Calculated properties

formula; symmetry; functional; result
PtWZr2; P4/mmm, no. 123; r²SCAN; "color coordinate L* 82; a* coordinate in CIELAB color space -3; CIELAB yellow-blue coordinate b* -1; CIELAB chroma C* 3"
UCaSr2S6; P21/c, no. 14; r2SCAN+rVV10 shifted to the HSE06 gap; "index of refraction at 20° to the a-axis for a wavelength of 589 nm 2.59; n(589 nm) at 54° from c 2.63; refractive index along the b axis at 589 nm 2.63"
MoGa2InO6; C2/c, no. 15; HSE; magnitude of the largest Mo magnetic moment within atomic spheres 1.76 μB
AsPO4; Cmcm, no. 63; HSE; theoretical band gap 5.13 eV